PrAuAl intermetallic (Pnma, #62) by r²SCAN → superconducting gap with the 4f electrons treated as nonmagnetic 0.46 meV, relative width of the SC gap distribution (4f moments ignored) 23 %, superconducting penetration depth λL (4f moments omitted) 82 nm, coherence length in the absence of 4f local moments 89 nm, Sommerfeld constant γ including the electron-phonon factor (1 + λ) 9.4 mJ/(K² mol of formula units), D(EF) including both spins 0.78 per eV per atom